Computed values

crystal  symmetry  system  functional  remark  result
β-GaSe  P63/mmc  electrons as charge carriers  r²SCAN + SOC  -  peak thermoelectric power factor per relaxation time at 300 K for a thermopower magnitude of 100 μV/K or more 22 ×10¹⁰ W/(m K² s)
Na2LiAlH6  Fm-3m  p-type transport  r²SCAN + SOC  -  peak thermoelectric power factor per relaxation time at 300 K 15 ×10¹⁰ W/(m K² s); peak thermoelectric power factor per relaxation time at 600 K 43 ×10¹⁰ W/(m K² s); peak thermoelectric power factor per relaxation time at 900 K 78 ×10¹⁰ W/(m K² s)
Sr2HfS4  Pbam  electrons as charge carriers  r²SCAN + SOC  -  peak thermoelectric power factor per relaxation time at 300 K 8.9 ×10¹⁰ W/(m K² s); peak thermoelectric power factor per relaxation time at 600 K 24 ×10¹⁰ W/(m K² s); peak thermoelectric power factor per relaxation time at 900 K 35 ×10¹⁰ W/(m K² s)
CdSiAsP  I212121  electrons as charge carriers  HSE06 + SOC  -  peak thermoelectric power factor per relaxation time at 300 K 8.6 ×10¹⁰ W/(m K² s); peak thermoelectric power factor per relaxation time at 600 K 31 ×10¹⁰ W/(m K² s); peak thermoelectric power factor per relaxation time at 900 K 61 ×10¹⁰ W/(m K² s)
Ba2LaSbO6  C2/m  electrons as charge carriers  r²SCAN + SOC  -  peak thermoelectric power factor per relaxation time at 300 K 9.0 ×10¹⁰ W/(m K² s); peak thermoelectric power factor per relaxation time at 600 K 26 ×10¹⁰ W/(m K² s); peak thermoelectric power factor per relaxation time at 900 K 40 ×10¹⁰ W/(m K² s)
ordered GeTe0.5Se0.5  R-3m  p-type transport  r²SCAN + SOC  The undoped crystal's own electrons and holes change the coefficient by 10 μV/K or more up to 10¹⁸ per cm³ at 600 K and up to 10¹⁹ at 900 K, and the second set's often at heavier doping and lower temperature too. Those values hang on the gap, and on giving electrons and holes the same relaxation time. r2SCAN usually makes a gap too narrow. HSE06 gives these bands a gap of 0.44 eV  peak thermoelectric power factor per relaxation time at 300 K for a thermopower magnitude of 100 μV/K or more 4.2 ×10¹⁰ W/(m K² s)
BaSnS2  P21/c  electrons as charge carriers  r²SCAN + SOC  -  peak thermoelectric power factor per relaxation time at 300 K 10 ×10¹⁰ W/(m K² s); peak thermoelectric power factor per relaxation time at 600 K 28 ×10¹⁰ W/(m K² s); peak thermoelectric power factor per relaxation time at 900 K 42 ×10¹⁰ W/(m K² s)
BaCuGaF6  C2  electrons as charge carriers  r²SCAN + SOC  -  peak thermoelectric power factor per relaxation time at 300 K 3.4 ×10¹⁰ W/(m K² s); peak thermoelectric power factor per relaxation time at 600 K 9.6 ×10¹⁰ W/(m K² s); peak thermoelectric power factor per relaxation time at 900 K 17 ×10¹⁰ W/(m K² s)
Rb2TiSi3O9  P63/m  electrons as charge carriers  r²SCAN + SOC  The electrons are so heavy that they may hop rather than move in bands, which the calculation assumes  peak thermoelectric power factor per relaxation time at 300 K 25 ×10¹⁰ W/(m K² s); peak thermoelectric power factor per relaxation time at 600 K 26 ×10¹⁰ W/(m K² s); peak thermoelectric power factor per relaxation time at 900 K 22 ×10¹⁰ W/(m K² s)
Zn3Ta2O8  C2/c  electrons  HSE06 + SOC  -  peak thermoelectric power factor per relaxation time at 300 K for a thermopower magnitude of 100 μV/K or more 3.9 ×10¹⁰ W/(m K² s)
AgTeSe3  C2/m  electrons  r²SCAN + SOC  The undoped crystal's own electrons and holes change the coefficient by 10 μV/K or more up to 10²⁰ per cm³ at 300 K, up to 10²⁰ at 600 K and up to 10²⁰ at 900 K, and the second set's often at heavier doping and lower temperature too. Those values hang on the overlap, and on giving electrons and holes the same relaxation time. r2SCAN can close a real gap. HSE06 gives these bands a gap of 0.16 eV  peak thermoelectric power factor per relaxation time at 300 K 6.0 ×10¹⁰ W/(m K² s); peak thermoelectric power factor per relaxation time at 600 K 12 ×10¹⁰ W/(m K² s); peak thermoelectric power factor per relaxation time at 900 K 15 ×10¹⁰ W/(m K² s)
ordered Mg0.2Cd0.8Se  R3m  p-type transport  r²SCAN + SOC  -  peak thermoelectric power factor per relaxation time at 300 K for a thermopower magnitude of 100 μV/K or more 3.2 ×10¹⁰ W/(m K² s); peak thermoelectric power factor per relaxation time at 600 K for a thermopower magnitude of 100 μV/K or more 14 ×10¹⁰ W/(m K² s)
half-Heusler LiAlSi  -  p-type transport  HSE06 + SOC  -  peak thermoelectric power factor per relaxation time at 300 K 17 ×10¹⁰ W/(m K² s); peak thermoelectric power factor per relaxation time at 600 K 44 ×10¹⁰ W/(m K² s); peak thermoelectric power factor per relaxation time at 900 K 76 ×10¹⁰ W/(m K² s)
C10H12O14Y2  P-1  electrons  r²SCAN + SOC  The electrons are so heavy that they may hop rather than move in bands, which the calculation assumes  peak thermoelectric power factor per relaxation time at 300 K 0.47 ×10¹⁰ W/(m K² s); peak thermoelectric power factor per relaxation time at 600 K 0.24 ×10¹⁰ W/(m K² s); peak thermoelectric power factor per relaxation time at 900 K 0.16 ×10¹⁰ W/(m K² s)
Na3BiO4  P2/c  holes  HSE06 + SOC  -  peak thermoelectric power factor per relaxation time at 300 K 9.5 ×10¹⁰ W/(m K² s); peak thermoelectric power factor per relaxation time at 600 K 15 ×10¹⁰ W/(m K² s); peak thermoelectric power factor per relaxation time at 900 K 16 ×10¹⁰ W/(m K² s)
GaAlTe2  P-6m2  holes  r²SCAN + SOC  The undoped crystal's own electrons and holes change the coefficient by 10 μV/K or more up to 10¹⁸ per cm³ at 900 K, and the second set's often at heavier doping and lower temperature too. Those values hang on the gap, and on giving electrons and holes the same relaxation time. r2SCAN usually makes a gap too narrow. HSE06 gives these bands a gap of 1.10 eV  peak thermoelectric power factor per relaxation time at 300 K 3.6 ×10¹⁰ W/(m K² s); peak thermoelectric power factor per relaxation time at 600 K 9.1 ×10¹⁰ W/(m K² s)
Ag3AsSe4  I-42m  electrons as charge carriers  HSE06 + SOC  -  peak thermoelectric power factor per relaxation time at 300 K for a thermopower magnitude of 100 μV/K or more 1.1 ×10¹⁰ W/(m K² s); peak thermoelectric power factor per relaxation time at 600 K for a thermopower magnitude of 100 μV/K or more 3.7 ×10¹⁰ W/(m K² s)
Sr3Co(CN)3  P63/m  electrons as charge carriers  r²SCAN + SOC  The undoped crystal's own electrons and holes change the coefficient by 10 μV/K or more up to 10¹⁸ per cm³ at 900 K, and the second set's often at heavier doping and lower temperature too. Those values hang on the gap, and on giving electrons and holes the same relaxation time. r2SCAN usually makes a gap too narrow. HSE06 gives these bands a gap of 1.68 eV  peak thermoelectric power factor per relaxation time at 300 K 4.0 ×10¹⁰ W/(m K² s); peak thermoelectric power factor per relaxation time at 600 K 11 ×10¹⁰ W/(m K² s); peak thermoelectric power factor per relaxation time at 900 K 17 ×10¹⁰ W/(m K² s)
LaYO2Se  P21/m  holes  r²SCAN + SOC  -  peak thermoelectric power factor per relaxation time at 300 K 8.1 ×10¹⁰ W/(m K² s); peak thermoelectric power factor per relaxation time at 600 K 20 ×10¹⁰ W/(m K² s); peak thermoelectric power factor per relaxation time at 900 K 31 ×10¹⁰ W/(m K² s)
luzonite-type In0.25Ga0.75P  P-43m  p-type transport  HSE06 + SOC  -  peak thermoelectric power factor per relaxation time at 300 K for a thermopower magnitude of 100 μV/K or more 14 ×10¹⁰ W/(m K² s)
PbZr3O4F6  Fm-3m  holes  r²SCAN + SOC  -  peak thermoelectric power factor per relaxation time at 300 K 4.0 ×10¹⁰ W/(m K² s); peak thermoelectric power factor per relaxation time at 600 K 10 ×10¹⁰ W/(m K² s); peak thermoelectric power factor per relaxation time at 900 K 19 ×10¹⁰ W/(m K² s)
Ag2HgSiTe2Se2  C2  p-type transport  HSE06 + SOC  -  peak thermoelectric power factor per relaxation time at 300 K 13 ×10¹⁰ W/(m K² s); peak thermoelectric power factor per relaxation time at 600 K 34 ×10¹⁰ W/(m K² s); peak thermoelectric power factor per relaxation time at 900 K 50 ×10¹⁰ W/(m K² s)
fluor-topaz (Al2SiO4F2)  -  p-type transport  HSE06 + SOC  -  peak thermoelectric power factor per relaxation time at 300 K 8.1 ×10¹⁰ W/(m K² s); peak thermoelectric power factor per relaxation time at 600 K 18 ×10¹⁰ W/(m K² s); peak thermoelectric power factor per relaxation time at 900 K 24 ×10¹⁰ W/(m K² s)
Hg2CdTe2Se  Cmc21  electrons as charge carriers  HSE06 + SOC  -  peak thermoelectric power factor per relaxation time at 300 K 0.63 ×10¹⁰ W/(m K² s); peak thermoelectric power factor per relaxation time at 600 K 1.9 ×10¹⁰ W/(m K² s); peak thermoelectric power factor per relaxation time at 900 K 3.7 ×10¹⁰ W/(m K² s)
Ti(PO4)F  C2/c  p-type transport  r²SCAN + SOC  -  peak thermoelectric power factor per relaxation time at 300 K 16 ×10¹⁰ W/(m K² s); peak thermoelectric power factor per relaxation time at 600 K 23 ×10¹⁰ W/(m K² s); peak thermoelectric power factor per relaxation time at 900 K 27 ×10¹⁰ W/(m K² s)
BaMg2Bi2  P-3m1  p-type transport  HSE06 + SOC  -  peak thermoelectric power factor per relaxation time at 300 K 3.7 ×10¹⁰ W/(m K² s); peak thermoelectric power factor per relaxation time at 600 K 11 ×10¹⁰ W/(m K² s); peak thermoelectric power factor per relaxation time at 900 K 21 ×10¹⁰ W/(m K² s)
cubic CsSnBr3  -  electrons as charge carriers  HSE06 + SOC  -  peak thermoelectric power factor per relaxation time at 300 K 3.2 ×10¹⁰ W/(m K² s); peak thermoelectric power factor per relaxation time at 600 K 16 ×10¹⁰ W/(m K² s); peak thermoelectric power factor per relaxation time at 900 K 36 ×10¹⁰ W/(m K² s)
CuAlSeS  I212121  electrons  HSE06 + SOC  -  peak thermoelectric power factor per relaxation time at 300 K for a thermopower magnitude of 100 μV/K or more 1.9 ×10¹⁰ W/(m K² s); peak thermoelectric power factor per relaxation time at 600 K for a thermopower magnitude of 100 μV/K or more 9.8 ×10¹⁰ W/(m K² s); peak thermoelectric power factor per relaxation time at 900 K for a thermopower magnitude of 100 μV/K or more 24 ×10¹⁰ W/(m K² s)
Ag2CdSiTe2Se2  C2  electrons as charge carriers  HSE06 + SOC  -  peak thermoelectric power factor per relaxation time at 300 K 1.5 ×10¹⁰ W/(m K² s); peak thermoelectric power factor per relaxation time at 600 K 7.4 ×10¹⁰ W/(m K² s); peak thermoelectric power factor per relaxation time at 900 K 18 ×10¹⁰ W/(m K² s)
Zr3Pt4Sb4  I-42m  electrons as charge carriers  HSE06 + SOC  -  peak thermoelectric power factor per relaxation time at 300 K for a thermopower magnitude of 100 μV/K or more 7.1 ×10¹⁰ W/(m K² s)
TeS2  C2  electrons  HSE06 + SOC  -  peak thermoelectric power factor per relaxation time at 300 K 9.1 ×10¹⁰ W/(m K² s); peak thermoelectric power factor per relaxation time at 600 K 31 ×10¹⁰ W/(m K² s); peak thermoelectric power factor per relaxation time at 900 K 56 ×10¹⁰ W/(m K² s)
PbZrO3  P4mm  electrons as charge carriers  r²SCAN + SOC  -  peak thermoelectric power factor per relaxation time at 300 K 2.5 ×10¹⁰ W/(m K² s); peak thermoelectric power factor per relaxation time at 600 K 6.9 ×10¹⁰ W/(m K² s); peak thermoelectric power factor per relaxation time at 900 K 12 ×10¹⁰ W/(m K² s)